Au4Zr [I4/m, no. 87] by r2SCAN meta-GGA => Fermi-level DOS including spin-orbit effects 0.30 per eV per atom
FeHf2B2 [Cmmm, no. 65] by r2SCAN meta-GGA => Fermi-level DOS including spin-orbit effects 0.42 per eV per atom, cohesive energy with SOC 6.45 eV per atom
SnZr3C2 MAX phase by r2SCAN meta-GGA => Fermi-level DOS including spin-orbit effects 0.28 per eV per atom
Sn2PdSc6 [P-62m, no. 189] by r2SCAN meta-GGA => Fermi-level DOS including spin-orbit effects 0.69 per eV per atom
Sn2Pt3Ge2 [C2/m, no. 12] by r2SCAN meta-GGA => Fermi-level DOS including spin-orbit effects 0.32 per eV per atom
In8GaSn5 [I-4] by r2SCAN meta-GGA => Fermi-level DOS including spin-orbit effects 0.54 per eV per atom
Pd15Y4Sb [P4/mmm, no. 123] by r2SCAN meta-GGA => Fermi-level DOS including spin-orbit effects 0.25 per eV per atom
Ir2Co13 [P-1, no. 2] by r2SCAN meta-GGA => Fermi-level DOS including spin-orbit effects 0.71 per eV per atom, cohesive energy with SOC 4.84 eV per atom
Y2WMnSi2C [Cm] by r2SCAN meta-GGA => Fermi-level DOS including spin-orbit effects 0.42 per eV per atom, cohesive energy with SOC 5.73 eV per atom
Pt6Ni3La2Ca [R-3m, no. 166] by r2SCAN meta-GGA => Fermi-level DOS including spin-orbit effects 0.51 per eV per atom, cohesive energy with SOC 5.30 eV per atom
Ga2CoTa3C [Fd-3m, no. 227] by r2SCAN meta-GGA => Fermi-level DOS including spin-orbit effects 0.36 per eV per atom
Ru2ScSb [Fm-3m, no. 225] by r2SCAN meta-GGA => Fermi-level DOS including spin-orbit effects 0.04 per eV per atom
Pt7Pd2Sr3 [R-3m, no. 166] by r2SCAN meta-GGA => Fermi-level DOS including spin-orbit effects 0.52 per eV per atom
BiGa [P-1, no. 2] by r²SCAN+rVV10 => Fermi-level DOS including spin-orbit effects 0.40 per eV per atom
Y6PTe5 [C2/m, no. 12] by r²SCAN+rVV10 => Fermi-level DOS including spin-orbit effects 0.48 per eV per atom
TaNb14Ga [P4/mmm] by r2SCAN meta-GGA => Fermi-level DOS including spin-orbit effects 1.25 per eV per atom
AuPdHf [Cmmm, no. 65] by r2SCAN meta-GGA => Fermi-level DOS including spin-orbit effects 0.24 per eV per atom
Pt8LaSr3 [R3m, no. 160] by r2SCAN meta-GGA => Fermi-level DOS including spin-orbit effects 0.91 per eV per atom
Li2PtAu5 [I4/mmm] by r2SCAN meta-GGA => Fermi-level DOS including spin-orbit effects 0.24 per eV per atom
Ta2Ni2Rh [P4/mbm] by r2SCAN meta-GGA => Fermi-level DOS including spin-orbit effects 0.34 per eV per atom, cohesive energy with SOC 6.27 eV per atom
Au2BaSi [Pm, no. 6] by r2SCAN meta-GGA => Fermi-level DOS including spin-orbit effects 0.22 per eV per atom
BiGa2Au2 [I4/mmm, no. 139] by r2SCAN meta-GGA => Fermi-level DOS including spin-orbit effects 0.33 per eV per atom
Sn2GaMg [P4/mmm, no. 123] by r2SCAN meta-GGA => Fermi-level DOS including spin-orbit effects 0.39 per eV per atom
Hf6N5 [C2/m, no. 12] by r2SCAN meta-GGA => Fermi-level DOS including spin-orbit effects 0.33 per eV per atom, cohesive energy with SOC 7.20 eV per atom
Hf7As4 [C2/m, no. 12] by r2SCAN meta-GGA => Fermi-level DOS including spin-orbit effects 0.46 per eV per atom
TaW2 [Cmcm] by r2SCAN meta-GGA => Fermi-level DOS including spin-orbit effects 0.40 per eV per atom, cohesive energy with SOC 7.68 eV per atom
Pt3SrGe2 [C2/m, no. 12] by r2SCAN meta-GGA => Fermi-level DOS including spin-orbit effects 0.43 per eV per atom
AmAgFr2I6 [Fm-3m, no. 225] by r²SCAN+rVV10 => Fermi-level DOS including spin-orbit effects 0.59 per eV per atom
HfY2LaN4 [P2/m, no. 10] by r2SCAN meta-GGA => Fermi-level DOS including spin-orbit effects 0.16 per eV per atom, cohesive energy with SOC 6.42 eV per atom
BiHf5 [Cmmm, no. 65] by r2SCAN meta-GGA => Fermi-level DOS including spin-orbit effects 1.15 per eV per atom
LaSnS3 [Pnma] by r2SCAN meta-GGA => Fermi-level DOS including spin-orbit effects 0.30 per eV per atom
La5AsTe4 [I4/mmm, no. 139] by r²SCAN+rVV10 => Fermi-level DOS including spin-orbit effects 0.57 per eV per atom